According to r²SCAN+rVV10 with HSE06 band edges, P6/mmm LaCu2(10-10) on Pbam PbZrO3(100) (remark: this method failed a lab check: a barrier's change between two metals on one substrate) has an electron Schottky barrier of 0.74 eV and a hole Schottky barrier of 2.79 eV. At the r2SCAN level, SrMgPt4 (F-43m) shows a color coordinate L* of 80, a colour parameter a* of 1, a b* value of 1 and a CIELAB chroma of 2. According to r2SCAN, TiMnCoGa (Pmmm) has an imaginary part of the interband dielectric function at 0.5 eV of 37, an imaginary part of the interband dielectric function at 0.75 eV of 33, an imaginary part of the interband dielectric function at 1 eV of 38, an imaginary part of the interband dielectric function at 1.25 eV of 43, an imaginary part of the interband dielectric function at 1.5 eV of 33 and an imaginary part of the interband dielectric function at 2 eV of 24. At the PBEsol level, YRu2Ga2C (P4/mmm) shows a second-order elastic constant C33 of 257.0 GPa, a second-order elastic constant C44 of 67.77 GPa, a direction-averaged Drude plasma frequency of 4.145 eV, a Drude ħω_p (ab-plane component) of 4.040 eV, a Drude plasma frequency for light polarized along c of 4.349 eV and a direction-averaged resistivity scaling figure of merit (ρ0λ) of 12.67 10⁻¹⁶ Ω m². At the r2SCAN level, fcc Ir (Fm-3m) (T = 600 K) shows a median mean free path of heat-carrying phonons of 23 nm, a median phonon group velocity (heat-carrying modes) of 2.1 km s⁻¹ and a median relaxation time τ of the heat carriers of 9.2 ps. According to r²SCAN+rVV10 with HSE06 band edges, Ba3Nb2O8 (0001) on top of Ba3As2O8 (0001) has a valence band offset of Ba3Nb2O8 with respect to Ba3As2O8 of 0.171 eV and a conduction band offset of Ba3Nb2O8 with respect to Ba3As2O8 of 0.0914 eV. According to r2SCAN, a F–La defect pair (F(O)–La(Hf)) in zircon-type HfSiO4 has a lowest obtained energy ΔE_min at 4.04 Å defect spacing and charge 0, measured from the closest-pair configuration of 0.43 eV, a lowest obtained energy ΔE_min at 4.24 Å defect spacing and charge 0, measured from the closest-pair configuration of 0.34 eV, a lowest obtained energy ΔE_min at 4.35 Å defect spacing and charge 0, measured from the closest-pair configuration of 0.39 eV, a lowest obtained energy ΔE_min at 4.53 Å defect spacing and charge 0, measured from the closest-pair configuration of 0.16 eV and a lowest obtained energy ΔE_min at 4.89 Å defect spacing and charge 0, measured from the closest-pair configuration of 0.35 eV. According to r2SCAN, CaCd(O2)2 (P21/c) has a magnetic moment per atom of 0.0 μB per atom. At the r²SCAN+U level, Cu3(SeO3)2Cl2 (P-1) shows a convex hull distance ΔE_hull of 0.0 meV/atom and a density of 4.19 g/cm3. According to r²SCAN+rVV10, KYCdSe3 (Cmcm) has an a-axis electron effective mass of 0.29 mₑ, an electron effective mass along c of 0.38 mₑ and an electron m* (∥ b) of 0.42 mₑ. According to r2SCAN, Zr6RuZn (I4/mmm) has a bare conduction-electron plasma energy Ep of 3.12 eV, a lowest bare plasma energy over all polarisations of 2.62 eV, a position of the lowest plasmon resonance of 9.95 eV, a plasmonic quality factor −ε1/ε2 at 633 nm of 0.19, a solar absorptance αs (opaque) of 37 % and a fraction of daylight transmitted by a 10-nm-thick film of 20 %. According to r²SCAN+U, a (01-1)-oriented SrCaCo(PO4)2 surface (P-1) (terminated by 2 O, with O beneath) has a local moment on the cobalt atoms nearest the surface of 2.53 μB. According to r²SCAN+D4, SiP (C2/m) (+3% uniaxial strain along [010], other dimensions held) has a strain energy Es of 9.599 meV/atom and a longitudinal stress in uniaxial tension (+) or compression (−) of 4.794 GPa. At the r2SCAN level, a neutral vacant Se site (Vac(Se)) (site 4 of 4) in Pb5Sn2Se7 (Immm) (pure-element reservoirs, 28-atom supercell) shows a defect formation enthalpy ΔHf of 2.5 eV. According to band alignment in G0W0 (on r²SCAN's bands), a (10-14)-oriented KLaTe2 surface (R-3m) (remark: about 0.5 eV less on a face of like energy) has a surface G₀W₀ ionisation potential (IP) of 5.67 eV and a G0W0 electron affinity of the most stable surface of 2.99 eV. At the PBEsol+D3(BJ) level, AgCN (P6mm) shows an average volume per atom of 15 Å3/atom. According to r2SCAN, LaAgO3 (Pbcm) (at 600 K) has a percentage ratio of third-order to harmonic forces under classical thermal sampling of 22, a percentage share of four-phonon interactions in the scattering of heat-conducting phonons of 7 and a Wigner coherence term as a percentage of total κL of 10. According to r2SCAN, Cu2ZnSnS4 (P-42c) (T = 300 K) has a 50% quantile of the κL-weighted phonon frequency distribution for a 100 nm grain size of 50 cm^-1 and a 90% quantile of the κL-weighted phonon frequency distribution for a 100 nm grain size of 103 cm^-1. At the HSE06 level, Al3B2P4As (Cm) shows a ΔHf of -0.4 eV per atom. At the r2SCAN level, AcHgH2F8 (P-1) shows a convex hull distance ΔE_hull of 89 meV/atom, a crystal binding energy relative to isolated atoms of 3.74 eV per atom, a density of 6.32 g/cm3 and a formation enthalpy with spin-orbit coupling of -2.433 eV per atom. At the r²SCAN+rVV10 level, InSbTe4 (C2/m) shows a shear modulus G of 13.9 GPa, an E-modulus of 38.0 GPa, a Poisson's ratio of 0.36, a density of 6.65 g/cm3, a bulk modulus B of 43.1 GPa and an elastic anisotropy (universal index) of 2.7. According to r²SCAN+rVV10, La2Bi (I4/mmm) has a first moment of the normalized lanthanum partial phonon density of states of 85 cm^-1 and a first moment of the normalized bismuth partial phonon density of states of 78 cm^-1. According to r²SCAN+rVV10, ordered Mg0.125Cd0.875Te2 (P-4) has a lattice thermal conductivity κa at room temperature from r2SCAN BTE calculations of 1.28 W/m-K, a lattice thermal cond. κ_latt ∥ b (T = 300 K, r2SCAN, Boltzmann eq.) of 1.28 W/m-K, a c-axis lattice thermal conductivity at room temperature from the Boltzmann transport equation with r2SCAN of 0.75 W/m-K, a κ-weighted median phonon MFP (r2SCAN, BTE, 300 K) of 44.0 nm, a κL (avg., isotopically pure, 300 K, r2SCAN-BTE) of 1.12 W/m-K and a 4-phonon to total scattering rate ratio for heat-carrying modes (phonon BTE, r2SCAN, 300 K) of 15.9 %. At the r2SCAN level, Y3NiZn3 (Imm2) shows an elastic stiffness constant C44 of 23.4 GPa, an elastic stiffness constant C55 of 11.0 GPa and an elastic stiffness constant C66 of 42.5 GPa.